Simulation summary

Calculations on monolayer GaS on CuZn(110) with r²SCAN+rVV10 yield a work of adhesion W_adh for rigid separation of 0.302 J/m2, an interlayer distance of 3.305 Å, a contact work function of 4.848 eV and a VL shift on addition of the two-dimensional layer of -0.431 eV.